{"formula": "K3Li2NbF9", "sg": "P-3m1", "xc": "r²SCAN", "theoretical Eg [eV]": 0.78}
{"formula": "BaSc2Bi2O", "sg": "P4/mmm", "xc": "r²SCAN+rVV10", "theoretical Eg [eV]": 0.00}
{"formula": "V14Fe5O32", "sg": "P1, triclinic", "xc": "r²SCAN+U", "DOS at the Fermi level [per eV per atom]": 0.13}
{"formula": "AuPdCs2O4", "sg": "Amm2, orthorhombic", "xc": "r²SCAN", "net magnetic moment μ [Bohr magnetons per atom]": 0.12}
{"formula": "V12Al3Ge", "sg": "Pmmm", "xc": "r²SCAN", "number of 4p electrons per germanium atom in filled states": 3.3, "occupied Ge 4p band centre relative to EF [eV]": -3.62}
{"formula": "SmSnF7", "sg": "P21/c", "xc": "HSE06", "remark": "4f levels left out", "theoretical Eg [eV]": 7.66}
{"formula": "(1 1 0)-oriented stannite copper manganese tin selenide surface", "case": "terminated by 0.5 Se (out of Cu2Se2), with MnSnSe2 beneath and, on the other side, terminated by Cu2Se1.5 (out of Cu2Se2), with MnSnSe2 beneath", "xc": "r²SCAN", "surface energy averaged over both terminations [J/m^2]": 0.52, "half the trace of the mean surface stress tensor (tensile positive) [N/m]": 0.7}
{"formula": "MnN4H8Cl2", "sg": "C2/m", "xc": "r²SCAN+rVV10", "F_vib(50 K) [meV per atom]": 214, "F_vib(100 K) [meV per atom]": 212, "F_vib(200 K) [meV per atom]": 205, "F_vib(298 K) [meV per atom]": 193, "F_vib(600 K) [meV per atom]": 133, "F_vib(1000 K) [meV per atom]": 15}